Formula & Symmetry & Method & Reflectivity (450 nm) [%] & Reflectivity (550 nm) [%] & Reflectivity (633 nm) [%] & Reflectivity (650 nm) [%] \\
\hline
Mo$_{4}$ZrSc & F-43m, cubic & r2SCAN meta-GGA & 61 & 68 & 65 & 65 \\
PtNiLa$_{2}$ & Amm2, orthorhombic & r2SCAN meta-GGA & 47 & 52 & 56 & 56 \\
AlAuCu & Ama2, orthorhombic & r2SCAN meta-GGA & 53 & 55 & 65 & 65 \\
Rh$_{7}$Dy$_{4}$Ge$_{6}$ & Im-3m, cubic & r2SCAN meta-GGA & 44 & 56 & 56 & 56 \\